Simulation summary

Fe$_{2}$NpSi$_{2}$ [I4/mmm] | MACE-MPA-0 (machine-learned potential) | lowest zone-center optical phonon frequency (negative if imaginary) 65.86 1/cm
ordered Mg$_{2}$SeI$_{1.5}$Br$_{0.5}$ [Cm] | r2SCAN+D3(BJ) | B$_{0}$ 25 GPa
WGe$_{2}$ [Pnma] | DFT-r2SCAN | W-5d N(E$_{F}$) per eV per W atom 0.28 | Ge-4s N(E$_{F}$) per eV per Ge atom 0.002 | Ge-4p N(E$_{F}$) per eV per Ge atom 0.019
Rh$_{4}$MoV$_{3}$ [Pmma] | DFT-r2SCAN | density of states at the Fermi energy 0.91 per eV per atom
La2InAlO6 [P21/c] | DFT-r2SCAN | formation energy relative to the convex hull 37 meV atom⁻¹ | atomisation energy per atom 6.26 eV per atom | volumetric mass density 6.85 g/cm^3
CdZnS2 [P-4m2], at 1.5 GPa | rVV10+U | V/N 22.3 Å3/atom
C$_{16}$H$_{12}$K$_{2}$N$_{4}$O$_{22}$U [P$\bar{1}$] | r2SCAN+U | elastic stiffness constant C$_{11}$ 13.0 GPa | elastic stiffness constant C$_{12}$ 11.7 GPa | elastic stiffness constant C$_{13}$ 14.5 GPa | elastic stiffness constant C$_{22}$ 41.9 GPa | elastic stiffness constant C$_{23}$ 16.9 GPa | elastic stiffness constant C$_{33}$ 68.7 GPa
C8H10Ag2N6O4S [C2/c] | r2SCAN+rVV10 shifted to the HSE06 gap | refractive index n at 48° from [100] (λ = 589 nm) 1.78 | index of refraction along b at a wavelength of 589 nm 1.85 | principal refractive index at 589 nm (axis inclined 30° to c) 1.99
InZnKCl$_{4}$ [P2$_{1}$/m] | r2SCAN+SOC | VB spin splitting 0.00 meV | linear-in-k valence-band spin-splitting parameter 0.00 eV Å | spin-orbit-induced spin splitting in the conduction band 0.00 meV | coefficient α of the linear-in-k spin splitting in the conduction band 0.00 eV Å
SnBaS$_{2}$ [Pm] | DFT-HSE06 | calculated band gap E$_{g}$ 1.29 eV [measured: SnBaS2 (monoclinic, P21/c): band gap 2.4 eV]
Sn$_{3}$Y [Cmcm], at 2 GPa | PET-OMat-S (machine-learned potential) | B$_{0}$ 65 GPa
Sr$_{2}$BaO$_{3}$ [P$\bar{3}$m1], missing Ba atom (V$_\text{Ba}$) | r2SCAN with HSE06 band edges (remark: further charges may be stable) | (1-/2-) level relative to the valence band maximum 1.05 eV | (1-/2-) level's depth below the conduction band minimum 3.11 eV
B1 PbSe | HSE06+D3 | B$_{0}$ 58 GPa [measured: bulk modulus 54 GPa (cubic, from elastic constants)]
DyNaS$_{2}$ [R$\bar{3}$m] | DFT-r2SCAN | average vibrational frequency of the sodium atoms 152 1/cm | average vibrational frequency of the dysprosium atoms 108 1/cm | average vibrational frequency of the sulfur atoms 228 1/cm
rosiaite (PbSb$_{2}$O$_{6}$), at 600 K | DFT-r2SCAN | phonon thermal conductivity 2.8 W/mK | lattice thermal conductivity without isotope scattering 2.8 W/mK | κ$_{L}$ at 100 nm grain size 2.6 W/mK | lattice thermal diffusivity 1.1 mm²/s | C$_{V}$ 2.60 MJ/(m³ K) | C$_{v}$-weighted anharmonic phonon linewidth as % of frequency 2.7
IrRh$_{2}$MnS$_{8}$ [P2/m] | DFT-HSE06 | calculated band gap E$_{g}$ 0.00 eV
TaInS$_{2}$ [P$\bar{6}$m2] | DFT-r2SCAN (remark: metallic, and in good metals electrons carry most of the heat) | Wiedemann–Franz estimate of κ$_{e}$ at T = 300 K 17 W/mK | B/G ratio 1.78 | longitudinal sound velocity 3.75 km/s | sound velocity v$_{T}$ (shear mode) 2.12 km/s | average sound velocity 2.36 km/s | Debye temperature θ$_{D}$ 255 K | κ$_{L}$,min 0.59 W/mK
InZnBa$_{3}$ [P2$_{1}$/c] | DFT-r2SCAN | magnetic moment per atom 0.05 μ_B/atom
Ge$_{2}$Sb [R$\bar{3}$m] | DFT-r2SCAN | G 20 GPa | modulus of elasticity in tension 47 GPa
InMg$_{8}$ [I4/mmm] | DFT-r2SCAN | L* (CIELAB colour) 96 | a* 0.00 | CIELAB b* 0.00 | metric chroma C*$_{ab}$ 0.00
C$_{18}$H$_{18}$N$_{4}$O$_{4}$ [P$\bar{1}$] | r2SCAN+rVV10 | closest C–H contact distance 1.08 angstrom | closest O–N contact distance 1.23 angstrom | closest C–N contact distance 1.27 angstrom | NN C–C separation 1.38 angstrom
RbSr(CO3)F [P-6m2] | DFT-r2SCAN | in-plane electron effective mass m*$_{ab}$ 0.60 m_e | conduction-band effective mass along c 0.55 m_e
Zn$_{3}$MgCsSb$_{3}$ [Pmm2] | DFT-r2SCAN (remark: without LO-TO splitting) | highest-frequency Γ mode without LO–TO splitting 263 1/cm
AlAu$_{4}$Sc$_{2}$La [R$\bar{3}$m] | DFT-r2SCAN | density of states at the Fermi energy 0.49 per eV per atom
florenskyite (FeTiP) | DFT-r2SCAN | rms displacement u$_{rms}$ of Ti along [100] at T = 298 K 0.061 angstrom | rms displacement u$_{rms}$ of Ti along [010] at T = 298 K 0.064 angstrom | √⟨u_c²⟩ of Ti at 298 K 0.062 angstrom | rms displacement u$_{rms}$ of Fe along [100] at T = 298 K 0.062 angstrom | rms displacement u$_{rms}$ of Fe along [010] at T = 298 K 0.078 angstrom | √⟨u_c²⟩ of Fe at 298 K 0.060 angstrom
VTi$_{3}$C$_{2}$P$_{2}$ [P3m1], (11$\bar{2}$0) surface, 7.8 Å film | WC | work function 4.08 eV
Sr6FeTi3O14 [P4mm] | r2SCAN+U | B$_{0}$ 150 GPa
MnBF$_{5}$ [C2/c] | r2SCAN+U | average manganese spin moment with its induced spin polarisation included 5 μB
Al$_{2}$CO [I$\bar{4}$2d] | r2SCAN shifted to the HSE06 gap | refractive index at 589 nm (E ⊥ c) 2.31 | refractive index at 589 nm for light polarized along c 2.27 [measured: Al2CO (hexagonal, P63mc): refractive index 2.11 (at 589 nm, in the basal plane), refractive index 2.16 (at 589 nm, along c)]
Ni$_{2}$BaSbAs [I4mm], Mössbauer signal from 121Sb nuclei | DFT-r2SCAN | δ(Sb) relative to InSb 0.86 mm/s | signed quadrupole coupling constant (QCC) of Sb -1.99 mm/s | principal component of the electric field gradient at the antimony site 4.53 ×10²¹ V/m² | EFG asymmetry parameter η at the Sb site 0.00
Ca2Au3Sn2 [C2/m], neutral Sn vacancy (11-fold site), 42-atom cell | DFT-r2SCAN | mean outward relaxation of the nearest neighbours around the defect -0.027 angstrom | largest displacement magnitude among host-lattice atoms 0.263 angstrom
SnCdAsSb [I2$_{1}$2$_{1}$2$_{1}$] | DFT-PBEsol | B$_{0}$ 48 GPa